Computed values

| formula | symmetry | theory | intensity reflection coefficient at 450 nm [%] | intensity reflection coefficient at 550 nm [%] | intensity reflection coefficient at 633 nm [%] | intensity reflection coefficient at 650 nm [%] |
|---|---|---|---|---|---|---|
| HfTa4W | C2/m, monoclinic | DFT (r2SCAN) | 44 | 47 | 56 | 58 |